{"compound": "C2MoSi", "space_group": "P3m1, No. 156", "method": "DFT-PBEsol", "volume of the unit cell (Z = 3) [Å³]": 137.0, "volume per atom [Å³]": 11.41}
{"compound": "CrIr2Te4", "space_group": "C2/m, No. 12", "method": "DFT-PBEsol", "volume of the unit cell (Z = 2) [Å³]": 311.7}
{"compound": "zinc-blende LaN", "method": "DFT-r2SCAN", "volume of the unit cell (Z = 4) [Å³]": 176.1}
{"compound": "CsF4TlZn", "space_group": "I4mm, No. 107", "method": "DFT (LDA)", "volume of the unit cell (14 atoms) [Å³]": 232.9, "volume per atom [Å³]": 16.64}
{"compound": "GeSi3", "space_group": "P-4m2, No. 115", "method": "DFT-r2SCAN", "volume of the unit cell [Å³]": 82.88, "number of atoms in the cell": 4}
{"compound": "ZrTe2", "space_group": "R-3m", "method": "vdW-DF3-opt1", "volume of the unit cell (hexagonal axes) [Å³]": 276.0, "number of atoms in the cell": 9, "volume per atom [Å³]": 30.67}
{"compound": "Al2LaLuO6", "space_group": "Imm2, No. 44", "method": "DFT-PBE", "volume of the unit cell (Z = 2) [Å³]": 212.7}
{"compound": "CHfN3Zr3", "space_group": "Pmm2, No. 25", "method": "MS1", "volume of the unit cell [Å³]": 97.21, "number of formula units Z": 1}
{"compound": "Ba2IrPtO6", "space_group": "Fm-3m", "method": "DFT-r2SCAN", "remark": "not the ground state; doubtful", "volume of the unit cell (40 atoms) [Å³]": 545.2}
{"compound": "CaLaPt2", "space_group": "Amm2, No. 38", "method": "DFT-r2SCAN", "volume of the unit cell (Z = 2) [Å³]": 192.2}
{"compound": "O8P2SrZr", "space_group": "C2/m, No. 12", "method": "rMS-RPBEl", "volume of the unit cell (Z = 2) [Å³]": 355.5}
{"compound": "BN", "space_group": "P-6m2, No. 187", "method": "DFT-r2SCAN", "volume of the unit cell [Å³]": 20.34, "number of formula units Z": 1}
{"compound": "AlFe4Si3", "space_group": "P4/mmm, No. 123", "method": "DFT-r2SCAN", "volume of the unit cell (8 atoms) [Å³]": 83.04, "volume per atom [Å³]": 10.38}
{"compound": "Ag5BaZn2", "space_group": "Immm, No. 71", "method": "DFT-r2SCAN", "volume of the unit cell [Å³]": 337.9, "number of atoms in the cell": 16}
{"compound": "AlGa3InSb5", "space_group": "Imm2, No. 44", "method": "MACE-MPA-0 (machine-learned potential)", "volume of the unit cell [Å³]": 619.6, "number of atoms in the cell": 20, "volume per atom [Å³]": 30.98}
{"compound": "Na2Se", "space_group": "P-62m, No. 189", "method": "r2SCAN+rVV10", "volume of the unit cell (9 atoms) [Å³]": 209.8, "volume per atom [Å³]": 23.31}
{"compound": "La2Se3", "space_group": "Fddd, No. 70", "method": "DFT-PBEsol", "volume of the unit cell (Z = 16) [Å³]": 2714, "volume per atom [Å³]": 33.93}
{"compound": "C7Cl5N", "space_group": "Pc, No. 7", "method": "r2SCAN+D3(BJ)", "volume of the unit cell (26 atoms) [Å³]": 472.1}
{"compound": "WC-type NNb", "method": "DFT-PBEsol", "volume of the unit cell (Z = 1) [Å³]": 21.28, "volume per atom [Å³]": 10.64}
{"compound": "TaVSe5", "space_group": "I4mm", "method": "MACE-MPA-0 (machine-learned potential)", "volume of the unit cell (Z = 2) [Å³]": 523.8, "volume per atom [Å³]": 37.42}
{"compound": "cubic Na3Sb", "method": "DFT-r2SCAN", "volume of the unit cell [Å³]": 413.7, "number of atoms in the cell": 16}
{"compound": "KNaTa2S6", "space_group": "P4/mmm", "method": "DFT-r2SCAN", "volume of the unit cell (10 atoms) [Å³]": 224.6}
{"compound": "CsKAuP", "space_group": "P21/m", "method": "DFT-r2SCAN", "volume of the unit cell (8 atoms) [Å³]": 254.1}
{"compound": "MoPdTi2", "space_group": "Fm-3m, No. 225", "method": "DFT-PBEsol", "volume of the unit cell (16 atoms) [Å³]": 240.4}
{"compound": "AlGa3In", "space_group": "C2/m, No. 12", "method": "DFT-r2SCAN", "volume of the unit cell (20 atoms) [Å³]": 401.8}
{"compound": "Ag2Li3O4", "space_group": "C2/m, No. 12", "method": "AM05", "volume of the unit cell [Å³]": 200.3, "number of atoms in the cell": 18, "volume per atom [Å³]": 11.13}
{"compound": "AgGaTe2", "space_group": "P-4m2", "method": "DFT-r2SCAN", "volume of the unit cell [Å³]": 122.7, "number of atoms in the cell": 4, "volume per atom [Å³]": 30.68}
{"compound": "YScAlN3", "space_group": "P3m1", "method": "optB88-vdW", "volume of the unit cell (6 atoms) [Å³]": 69.25}
{"compound": "AlLa3", "space_group": "Pm-3n, No. 223", "method": "DFT-r2SCAN", "volume of the unit cell (8 atoms) [Å³]": 259.7}
{"compound": "CGaNb2", "space_group": "R3m, No. 160", "method": "DFT-PBEsol", "volume of the unit cell (hexagonal axes) [Å³]": 169.7, "number of atoms in the cell": 12}
{"compound": "BaMgNSrZn", "space_group": "Pmmm, No. 47", "method": "PET-OMat-S (machine-learned potential)", "volume of the unit cell [Å³]": 398.1, "number of atoms in the cell": 15}
{"compound": "Rb2Li2PbO4", "space_group": "C2/m", "method": "MACE-MPA-0 (machine-learned potential)", "volume of the unit cell (18 atoms) [Å³]": 273.8}